Calculated properties

iridium(111)/ML gallium selenide contact
functional: r2SCAN+rVV10
unrelaxed work of separation W_sep: 0.911 J/m²
interlayer distance: 2.44 Å
contact work function: 5.594 eV
vacuum-level shift ΔE_vac upon sheet adsorption: -1.284 eV